First-principles data

According to r2SCAN+rVV10, PPt2Te2 (P63/mmc) has an energy above hull of 246 meV/atom, a cohesive energy of 4.44 eV/atom, a states at Fermi level of 0.51 per eV per atom, an unenhanced Sommerfeld coefficient of 6.00 mJ/(mol K²), a density of 10.52 g/cm³ and a formation energy with spin-orbit coupling of -0.257 eV/atom.
At the DFT-r2SCAN level, ordered RuAl0.5Ga0.5 (P4/mmm) shows a mean linear thermal expansion coefficient at 300 K of 8.690 10⁻⁶/K, a mean Grüneisen parameter at 300 K of 2.039, a heat capacity at constant pressure at 300 K of 47.42 J/(mol K) and an entropy at 298.15 K of 56.84 J/(mol K).
At the a learned potential, quasi-harmonic to first order, at constant pressure, on a structure that the potential relaxed and DFT didn't level, LiNiAsO4 (Imma) shows a heat capacity at constant pressure at 300 K by a learned potential of 126.7 J/(mol K).
At the DFT-r2SCAN level, CoV8 (I4/mmm) shows an energy above hull of 4 meV/atom, a cohesive energy of 4.74 eV/atom, a states at Fermi level of 1.11 per eV per atom, an unenhanced Sommerfeld coefficient of 23.58 mJ/(mol K²) and a density of 6.70 g/cm³.
According to r2SCAN, harmonic, AlGaTe3 (Cc) has a ratio of the lowest phonon gap's upper edge to its lower (1 if there is no gap) by r2SCAN of 1.08, a zero-point energy by r2SCAN of 27.3 meV per atom and a vibrational entropy at 298 K by r2SCAN of 200.0 J/(mol K).
At the DFT-r2SCAN level, InLa2Ni2 (P4/mbm) shows a vibrational entropy (50 K) of 44.0 J/(mol K), a vibrational entropy (100 K) of 108.0 J/(mol K), a vibrational entropy (200 K) of 187.5 J/(mol K), a vibrational entropy (298 K) of 236.0 J/(mol K), a vibrational entropy (600 K) of 322.5 J/(mol K) and a vibrational entropy (1000 K) of 386.0 J/(mol K).
At the PET-MAD, harmonic, on a structure that the potential relaxed and DFT didn't level, Hf2O6Pd (P321) shows a ratio of the lowest phonon gap's upper edge to its lower (1 if there is no gap) by a learned potential of 1.04, a zero-point energy by a learned potential of 68.2 meV per atom and a vibrational entropy at 298 K by a learned potential of 171.0 J/(mol K).
According to PBEsol+DMFT at 600 K with a fixed double counting, C4GaTi6 (Cmcm) has a magnetic ions' share of the states at the poorer edge of the gap by DMFT, taken as 0 if there is no gap or a wide band sets it of 0.00 % and an electronic heat capacity coefficient by DMFT of 14.5 mJ/(mol K²).
According to DFT-r2SCAN, CoNi3S2Se2 (Cmm2) has an energy above hull of 67 meV/atom, a cohesive energy of 4.06 eV/atom, a states at Fermi level of 0.60 per eV per atom, an unenhanced Sommerfeld coefficient of 11.28 mJ/(mol K²) and a density of 5.42 g/cm³.
At the DFT-r2SCAN level, MoO3 (Pc) shows an isochoric heat capacity (50 K) of 10.4 J/(mol K), an isochoric heat capacity (100 K) of 30.0 J/(mol K), an isochoric heat capacity (200 K) of 57.2 J/(mol K), an isochoric heat capacity (298 K) of 72.0 J/(mol K), an isochoric heat capacity (600 K) of 90.0 J/(mol K) and an isochoric heat capacity (1000 K) of 96.0 J/(mol K). When MoO3 (Pnma) is measured, the heat capacity is 74.98 J/(mol K) (298 K).
At the r2SCAN+rVV10 level, melt-quenched amorphous La0.33Ta0.29Ti0.2Ge0.18O1.98 (remark: a learned potential made the glass) shows a vibrational entropy at 300 K of 2.54 k_B per atom and a zero-point energy of 68.0 meV/atom.
At the DFT-r2SCAN level, AlC2Nb4Si (P-6m2) shows an energy above hull of 76 meV/atom, a cohesive energy of 6.75 eV/atom, a states at Fermi level of 0.29 per eV per atom, an unenhanced Sommerfeld coefficient of 5.52 mJ/(mol K²) and a density of 6.57 g/cm³.
At the r2SCAN+rVV10 level, melt-quenched amorphous Si0.53Zr0.21La0.14P0.12O1.99 (remark: a learned potential made the glass) shows a vibrational entropy at 300 K of 2.02 k_B per atom and a zero-point energy of 91.0 meV/atom.
At the PBEsol+DMFT level, In3Rh2Sc3 (P-62m) shows an electronic heat capacity coefficient γ of 16.352 mJ/(mol K²).
According to DFT-r2SCAN, La3MgY2 (P4/mmm) has an energy above hull of 38 meV/atom, a cohesive energy of 3.64 eV/atom, a states at Fermi level of 0.83 per eV per atom, an unenhanced Sommerfeld coefficient of 11.70 mJ/(mol K²) and a density of 4.94 g/cm³.
At the r2SCAN, harmonic, at constant volume level, BaTi4O9 (Pmmn) shows a harmonic heat capacity at 298 K by r2SCAN of 263 J/(mol K).